First-principles data

Crystal  Symmetry  Functional  Magnetic moment [μB per formula unit]
Sn3TiCs2O9  P6_3/m, no. 176  r2SCANh  0.00